Calculated properties

Li$_2$MgGa in Fm$\bar{3}$m, No. 225 by HSE12s → bulk modulus 34 GPa
fluoride garnet Na$_3$Li$_3$In$_2$F$_{12}$ by r2SCAN meta-GGA → bulk modulus 44 GPa